Computed values

compound; space group; functional; remark; result
ordered InSb0.5P0.5; I-42d, #122; HSE06 with spin–orbit coupling; -; "undoped Seebeck coefficient (a, 600 K) -455 μV/K; undoped Seebeck coefficient (a, 900 K) -297 μV/K; undoped Seebeck coefficient (c, 600 K) -434 μV/K; undoped Seebeck coefficient (c, 900 K) -287 μV/K"
vacancy-ordered double perovskite cesium hexaiodotellurate; -; HSE06 with spin–orbit coupling; -; undoped Seebeck coefficient (900 K) -688 μV/K
SnAg2BaSe2S2; C2, #5; r2SCAN with spin–orbit coupling; The undoped crystal's own electrons and holes change the coefficient by 10 μV/K or more up to 10¹⁸ per cm³ at 900 K, and the second set's often at heavier doping and lower temperature too. Those values hang on the gap, and on giving electrons and holes the same relaxation time. r2SCAN usually makes a gap too narrow. HSE06 gives these bands a gap of 1.10 eV; "undoped Seebeck coefficient (third, 300 K) -261 μV/K; undoped Seebeck coefficient (third, 600 K) -142 μV/K; undoped Seebeck coefficient (third, 900 K) -85 μV/K"
CoP2; P21/c; r2SCAN with spin–orbit coupling; The undoped crystal's own electrons and holes change the coefficient by 10 μV/K or more up to 10¹⁹ per cm³ at 600 K and up to 10²⁰ at 900 K, and the second set's often at heavier doping and lower temperature too. Those values hang on the gap, and on giving electrons and holes the same relaxation time. r2SCAN usually makes a gap too narrow. HSE06 gives these bands a gap of 0.77 eV; "undoped Seebeck coefficient (third, 300 K) 416 μV/K; undoped Seebeck coefficient (third, 600 K) 259 μV/K; undoped Seebeck coefficient (third, 900 K) 196 μV/K"
open-framework elemental silicon (Si24); Cmcm, #63; r2SCAN with spin–orbit coupling; The undoped crystal's own electrons and holes change the coefficient by 10 μV/K or more up to 10¹⁹ per cm³ at 900 K, and the second set's often at heavier doping and lower temperature too. Those values hang on the gap, and on giving electrons and holes the same relaxation time. r2SCAN usually makes a gap too narrow. HSE06 gives these bands a gap of 1.03 eV; "undoped Seebeck coefficient (a, 600 K) -100 μV/K; undoped Seebeck coefficient (a, 900 K) -88 μV/K; undoped Seebeck coefficient (b, 600 K) 201 μV/K; undoped Seebeck coefficient (b, 900 K) 117 μV/K"
BiLa3O3; C2/m, #12; r2SCAN with spin–orbit coupling; The undoped crystal's own electrons and holes change the coefficient by 10 μV/K or more up to 10¹⁸ per cm³ at 600 K and up to 10¹⁹ at 900 K, and the second set's often at heavier doping and lower temperature too. Those values hang on the gap, and on giving electrons and holes the same relaxation time. r2SCAN usually makes a gap too narrow. HSE06 gives these bands a gap of 0.89 eV; "undoped Seebeck coefficient (best conducting, 600 K) 667 μV/K; undoped Seebeck coefficient (best conducting, 900 K) 484 μV/K; undoped Seebeck coefficient (second, 600 K) -376 μV/K; undoped Seebeck coefficient (second, 900 K) -327 μV/K; undoped Seebeck coefficient (third, 600 K) -498 μV/K; undoped Seebeck coefficient (third, 900 K) -407 μV/K"
Sb4Se3; R-3m, #166; HSE06 with spin–orbit coupling; -; "undoped Seebeck coefficient (300 K) 54 μV/K; undoped Seebeck coefficient (600 K) 29 μV/K"
Cu2CdSnTeSe3; Cm; r2SCAN with spin–orbit coupling; The undoped crystal's own electrons and holes change the coefficient by 10 μV/K or more up to 10¹⁹ per cm³ at 300 K, up to 10²⁰ at 600 K and up to 10²⁰ at 900 K, and the second set's often at heavier doping and lower temperature too. Those values, of which some even have their sign reversed, hang on the gap, and on giving electrons and holes the same relaxation time. r2SCAN usually makes a gap too narrow. HSE06 gives these bands a gap of 0.53 eV; "undoped Seebeck coefficient (third, 300 K) -102 μV/K; undoped Seebeck coefficient (third, 600 K) -108 μV/K; undoped Seebeck coefficient (third, 900 K) -95 μV/K"